DFT results

Mg2Zr2NiPtZn2 (P-4m2, tetragonal) was studied in r²SCAN, where its Re εr at 633 nm wavelength equals 1.8 and its imaginary part of the dielectric function at 633 nm equals 16. Within r²SCAN, LaAu2Sb (Pmmn, orthorhombic) is found to have a (ρλ)_max (worst transport axis) of 34.0 ×10⁻¹⁶ Ω m². Within r²SCAN, ErNi4Au (F-43m, cubic) is found to have a principal EFG component Vzz at the Er site of 0.00 ×10²¹ V/m², a principal EFG component Vzz at the Ni site of 0.26 ×10²¹ V/m², a nickel electric field gradient (EFG) asymmetry parameter of 0.00, a Ni quadrupolar coupling magnitude of 1.04 MHz, a maximum nickel nuclear quadrupole resonance (NQR) frequency of 0.518 MHz and a principal EFG component Vzz at the Au site of 0.00 ×10²¹ V/m². Within r²SCAN, Pd2CuAl (I4/mmm) (remark: metallic, and in good metals electrons carry most of the heat) is found to have a Pugh's ratio B/G of 2.73, a longitudinal speed of sound of 5.33 km s⁻¹, a transverse acoustic velocity of 2.65 km s⁻¹, a vm of 2.97 km s⁻¹, a Debye temperature of 371 K and a minimal lattice thermal conductivity (k_min) of 1.0 W/m·K. Ga3AlP2Sb2 (Cmm2, orthorhombic) was studied in SevenNet-0 (machine-learned potential), where its B0 equals 56 GPa. Within r²SCAN, La2TiPdAs2O2 (P-4m2) is found to have a principal EFG component Vzz at the La site of 6.74 ×10²¹ V/m², a lanthanum electric field gradient (EFG) asymmetry parameter of 0.41, a La quadrupolar coupling magnitude of 33.6 MHz, a maximum lanthanum nuclear quadrupole resonance (NQR) frequency of 7.07 MHz, a principal EFG component Vzz at the Ti site of 3.43 ×10²¹ V/m² and a titanium electric field gradient (EFG) asymmetry parameter of 0.00. Sc8Ag (I4/mmm) was studied in r²SCAN, where its volume equals 23.8 Å³/atom. Within Stillinger-Weber (force field), Cd3ZnSe2Te2 (P3m1, trigonal) (remark: without LO-TO splitting) is found to have a highest phonon wavenumber at q = 0 (without LO–TO splitting) of 270 cm^-1. BeCdSi2As4 (I-4) was studied in BLYP, where its calculated minimum direct energy gap equals 0.746 eV. Within r2SCAN + SOC, LiBeP (P4/nmm) is found to have a thermopower of the undoped material at 900 K assuming DOS-proportional scattering of -694 μV/K. Sc2AuN (Cmcm) was studied in r²SCAN, where its ωp equals 2.91 eV, its Fermi velocity vF (rms) equals 2.82 ×10⁵ m/s, its bulk resistivity × electron mean free path equals 18.2 ×10⁻¹⁶ Ω m², its ωp,min equals 1.97 eV, its ħω_p (max) equals 3.42 eV and its ρ0λ along the best axis equals 14.1 ×10⁻¹⁶ Ω m². Cd3Te2S (P3m1, trigonal) was studied in r2SCAN + SOC (remark: The undoped crystal's own electrons and holes change the coefficient by 10 μV/K or more up to 10¹⁸ per cm³ at 600 K and up to 10¹⁹ at 900 K, and the second set's often at heavier doping and lower temperature too. Those values, of which some even have their sign reversed, hang on the gap, and on giving electrons and holes the same relaxation time. r2SCAN usually makes a gap too narrow. HSE06 gives these bands a gap of 0.70 eV), where its thermopower of the undoped material at room temperature assuming DOS-proportional scattering equals -555 μV/K, its thermopower of the undoped material at 600 K assuming DOS-proportional scattering equals -300 μV/K and its thermopower of the undoped material at 900 K assuming DOS-proportional scattering equals -213 μV/K. Within r²SCAN, SbAsN6 (R3, rhombohedral) is found to have a wavenumber of the lowest-lying optical phonon at the Brillouin zone centre (negative if imaginary) of 131.3 cm^-1. Ti2Nb (Pmmn, orthorhombic) was studied in r²SCAN, where its density of electronic states at εF equals 0.92 per eV per atom. Ir3Si2 (P-3m1) was studied in r²SCAN, where its ⟨V_Bader⟩(Ir) equals 18.7 Å³ and its ⟨V_Bader⟩(Si) equals 7.2 Å³. Ga3AlP4 (I-42m, tetragonal) was studied in r2SCAN+rVV10, where its B0 equals 91 GPa.